Simulation summary

| compound | symmetry | system | method | remark | result |
|---|---|---|---|---|---|
| rhombohedral Bi<sub>2</sub>MgSnO<sub>6</sub> | R3 | - | r²SCAN | without LO-TO splitting | highest-frequency Γ mode without LO–TO splitting 656 1/cm |
| Zr3Co2NiAl3 | P-62m | - | r²SCAN | - | Néel point 302 K; mean-field ordering temperature 430 K; width of the magnon spectrum 519 meV; max. magnon speed 140 km s⁻¹ |
| Co2Pd2AsP | P4mm | - | r²SCAN | - | wavelength at the reflectance minimum 460 nm; reflectance at the local minimum of the reflection spectrum 42 % |
| MgV0.75Al1.25O4 | I41/amd | random alloy | r2SCAN+U | - | enthalpy of mixing 11.9 meV per atom; ΔH<sub>mix</sub>/[x(1 − x)] 0.177 eV per shared site; density 3.83 g/cc; excess volume relative to Vegard's law 0.3 % |